Simulation summary

HSE06 gives the scandium molybdenum oxide Sc3MoO6 (Ia-3, No. 206) a total magnetic moment per formula unit of 0.00 μB.